DFT results

According to optB88-vdW, AlCo (Imma, no. 74) has a magnetic moment per formula unit of 0.00 μB.